First-principles data

## Sn2TiTe6 (space group C2/m)
rev-vdW-DF2 results
unit cell volume (Z = 2): 568.2 Å³